crystal  symmetry  method  result
orthorhombic Ba<sub>3</sub>Pd  Pnma  DFT-r2SCAN  distance between the nearest barium and palladium atoms 3.23 Å
rhombohedral Na<sub>3</sub>Y<sub>3</sub>NpSe<sub>8</sub>  R-3m  r2SCAN+rVV10  distance between the nearest neptunium and selenium atoms 2.84 Å; distance between the nearest yttrium and selenium atoms 2.86 Å; distance between the nearest sodium and selenium atoms 3.00 Å
orthorhombic ZnAlON  Pmc2<sub>1</sub>  DFT-r2SCAN  distance between the nearest aluminum and oxygen atoms 1.82 Å; distance between the nearest aluminum and nitrogen atoms 1.84 Å; distance between the nearest zinc and nitrogen atoms 1.97 Å
Ca3Pd7Al2  R-3m  DFT-r2SCAN  distance between the nearest palladium and aluminum atoms 2.49 Å; d<sub>NN</sub>(Pd–Pd) 2.74 Å; distance between the nearest calcium and palladium atoms 3.19 Å; distance between the nearest calcium and aluminum atoms 3.21 Å
monoclinic Ba<sub>4</sub>Pd<sub>2</sub>Cu  Cm  DFT-r2SCAN  distance between the nearest palladium and copper atoms 2.74 Å; d<sub>NN</sub>(Pd–Pd) 3.10 Å; distance between the nearest barium and copper atoms 3.18 Å; distance between the nearest barium and palladium atoms 3.20 Å
hexagonal ZrTiGa  P6<sub>3</sub>/mmc  DFT-r2SCAN  distance between the nearest titanium and gallium atoms 2.67 Å; d<sub>NN</sub>(Zr–Zr) 2.90 Å
cubic ScZrRu<sub>2</sub>  Fm-3m  DFT-r2SCAN  distance between the nearest scandium and ruthenium atoms 2.79 Å; distance between the nearest zirconium and ruthenium atoms 2.79 Å
orthorhombic CaMg<sub>3</sub>O<sub>4</sub>  Pmmm  DFT-r2SCAN  distance between the nearest magnesium and oxygen atoms 2.08 Å; distance between the nearest calcium and oxygen atoms 2.21 Å
tetragonal ScAu<sub>4</sub>  I4/m  DFT-r2SCAN  d<sub>NN</sub>(Au–Au) 2.88 Å; distance between the nearest scandium and gold atoms 2.90 Å
orthorhombic SrIr<sub>2</sub>In<sub>3</sub>  Cmcm  DFT-r2SCAN  distance between the nearest iridium and indium atoms 2.69 Å; distance between the nearest strontium and indium atoms 3.31 Å
tetragonal MnRh<sub>5</sub>S  P4/mmm  DFT-r2SCAN  distance between the nearest rhodium and sulfur atoms 2.37 Å; distance between the nearest manganese and rhodium atoms 2.71 Å; d<sub>NN</sub>(Rh–Rh) 2.71 Å
hexagonal Mg<sub>4</sub>NiPtIn<sub>2</sub>  P-6m2  DFT-r2SCAN  distance between the nearest nickel and indium atoms 2.64 Å; distance between the nearest platinum and indium atoms 2.64 Å; distance between the nearest magnesium and nickel atoms 2.74 Å; distance between the nearest magnesium and platinum atoms 2.77 Å
triclinic La<sub>13</sub>Al<sub>2</sub>  P-1  DFT-r2SCAN  distance between the nearest lanthanum and aluminum atoms 3.23 Å; d<sub>NN</sub>(La–La) 3.36 Å
orthorhombic NiAu<sub>14</sub>Sn  Amm2  DFT-r2SCAN  d<sub>NN</sub>(Au–Au) 2.83 Å; distance between the nearest nickel and gold atoms 2.85 Å; distance between the nearest gold and tin atoms 2.87 Å
cubic SrLa<sub>12</sub>Ni<sub>6</sub>  Im-3  DFT-r2SCAN  d<sub>NN</sub>(Ni–Ni) 2.55 Å; distance between the nearest lanthanum and nickel atoms 2.73 Å; distance between the nearest strontium and lanthanum atoms 3.91 Å
triclinic Bi<sub>4</sub>Mg(P<sub>2</sub>O<sub>7</sub>)<sub>4</sub>  P1  DFT-r2SCAN  distance between the nearest phosphorus and oxygen atoms 1.49 Å; distance between the nearest magnesium and oxygen atoms 1.94 Å; distance between the nearest bismuth and oxygen atoms 2.10 Å
orthorhombic Ba<sub>6</sub>SrMg<sub>5</sub>  Immm  DFT-r2SCAN  distance between the nearest barium and magnesium atoms 3.74 Å; distance between the nearest barium and strontium atoms 4.02 Å
Cs2NdTmSe4  P2/m  r2SCAN+rVV10  distance between the nearest thulium and selenium atoms 2.85 Å; distance between the nearest neodymium and selenium atoms 2.96 Å; distance between the nearest cesium and selenium atoms 3.53 Å
monoclinic Tl<sub>3</sub>Tb<sub>2</sub>BiSe<sub>6</sub>  C2/m  r2SCAN+rVV10  distance between the nearest terbium and selenium atoms 2.88 Å; distance between the nearest bismuth and selenium atoms 2.94 Å; distance between the nearest thallium and selenium atoms 3.24 Å
cubic Pu<sub>3</sub>Pb  Pm-3m  DFT-r2SCAN  distance between the nearest plutonium and lead atoms 3.41 Å; d<sub>NN</sub>(Pu–Pu) 3.41 Å
orthorhombic YSc<sub>2</sub>PtGa<sub>3</sub>Ge<sub>2</sub>  Amm2  DFT-r2SCAN  distance between the nearest platinum and gallium atoms 2.56 Å; distance between the nearest gallium and germanium atoms 2.60 Å; distance between the nearest scandium and platinum atoms 2.79 Å; distance between the nearest yttrium and platinum atoms 2.90 Å
Sr3SnS4  Pmmm  r2SCAN+rVV10  distance between the nearest tin and sulfur atoms 2.97 Å; distance between the nearest strontium and sulfur atoms 2.97 Å
monoclinic Au<sub>6</sub>Zn<sub>5</sub>Al  C2/m  DFT-r2SCAN  distance between the nearest gold and aluminum atoms 2.69 Å; distance between the nearest gold and zinc atoms 2.70 Å
tetragonal Cs<sub>2</sub>NiBrCl<sub>6</sub>  I4/mmm  r2SCAN+U+rVV10  distance between the nearest nickel and chlorine atoms 2.22 Å; distance between the nearest bromine and chlorine atoms 2.38 Å; distance between the nearest cesium and chlorine atoms 3.72 Å
Na2TaCl6  P21/c  r2SCAN+rVV10  distance between the nearest tantalum and chlorine atoms 2.39 Å; distance between the nearest sodium and chlorine atoms 2.77 Å
orthorhombic LiNd<sub>2</sub>HO<sub>3</sub>  Immm  DFT-r2SCAN  distance between the nearest lithium and hydrogen atoms 1.74 Å; distance between the nearest lithium and oxygen atoms 1.84 Å; distance between the nearest neodymium and oxygen atoms 2.38 Å
orthorhombic YNbB<sub>4</sub>  Immm  DFT-r2SCAN  d<sub>NN</sub>(B–B) 1.81 Å; distance between the nearest niobium and boron atoms 2.55 Å; distance between the nearest yttrium and boron atoms 2.56 Å
trigonal TlCaSbI<sub>6</sub>  P312  r2SCAN+rVV10  distance between the nearest antimony and iodine atoms 3.03 Å; distance between the nearest calcium and iodine atoms 3.11 Å; distance between the nearest thallium and iodine atoms 3.42 Å
Zr2N2Se  Immm  DFT-r2SCAN  distance between the nearest zirconium and nitrogen atoms 2.15 Å; distance between the nearest zirconium and selenium atoms 2.79 Å
tetragonal Cr<sub>2</sub>NiRh  P4/mmm  DFT-r2SCAN  d<sub>NN</sub>(Cr–Cr) 2.60 Å; distance between the nearest nickel and rhodium atoms 2.60 Å
orthorhombic MgNiIn  Pnma  DFT-r2SCAN  distance between the nearest nickel and indium atoms 2.55 Å; distance between the nearest magnesium and nickel atoms 2.61 Å
Tl3BiSb2Te6  C2/m  r2SCAN+rVV10  distance between the nearest antimony and tellurium atoms 3.09 Å; distance between the nearest bismuth and tellurium atoms 3.14 Å; distance between the nearest thallium and tellurium atoms 3.34 Å